First-principles data

Q: What does r2SCAN give for Ti3Ru3PtAu (P2/m)?
A: The unit cell volume (16 atoms) is 239.7 Å³.

Task: estimate the PBEsol result for ScZrGe (P4/nmm).
Answer: unit cell volume 120.9 Å³ and number of formula units Z 2

Task: estimate the PBE+D3(BJ) result for trigonal Te.
Answer: unit cell volume 96.30 Å³, number of atoms in the cell 3 and volume per atom 32.10 Å³

Q: What does HISS+SOC give for Hf3Si3N8 (R-3m)?
A: The unit cell volume (hexagonal axes, 42 atoms) is 442.7 Å³.

Q: What does r²SCAN+rVV10 give for SiP4SeCl2 (P-1)?
A: The unit cell volume is 1581 Å³ and the number of atoms in the cell is 64.

Task: estimate the r²SCAN+rVV10 result for Pb2AlBiO6 (Fm-3m).
Answer: unit cell volume (Z = 4) 504.8 Å³

Q: What does r2SCAN give for Nd2CuGe2O8 (Cm)?
A: The unit cell volume (Z = 4) is 669.8 Å³ and the volume per atom is 12.88 Å³.

Q: What does r2SCAN give for Pt2CdGa (P4/mmm)?
A: The unit cell volume (4 atoms) is 63.64 Å³.

Q: What does HISS give for Ta2PtTi3 (R-3m)?
A: The unit cell volume (hexagonal axes, Z = 3) is 302.3 Å³ and the volume per atom is 16.79 Å³.

Task: estimate the r2SCAN result for Nb4Ir4Ga4Al (P-43m).
Answer: unit cell volume 222.4 Å³ and number of atoms in the cell 13

Task: estimate the r2SCAN result for Co2TaGa (Fm-3m).
Answer: unit cell volume 206.6 Å³ and number of formula units Z 4

Q: What does PET-OMat-S (machine-learned potential) give for B2SbP (Pmc21)?
A: The unit cell volume (Z = 2) is 118.3 Å³.

Q: What does rSCAN give for MoNi3 (Pm-3n)?
A: The unit cell volume is 93.77 Å³ and the number of atoms in the cell is 8.

Q: What does r2SCAN give for BaCaSi2 (Amm2)?
A: The unit cell volume (8 atoms) is 226.6 Å³.

Q: What does r2SCAN give for BaAgIBr2 (C2/m)?
A: The unit cell volume is 738.2 Å³, the number of formula units Z is 4 and the volume per atom is 36.91 Å³.

Task: estimate the r2SCAN result for glaserite-type K3YV2O8.
Answer: unit cell volume (Z = 1) 228.2 Å³